r²SCAN gives AlAs3Ga3Sb in Amm2, No. 38 a unit cell volume of 388.1 Å³ and a number of formula units Z of 2.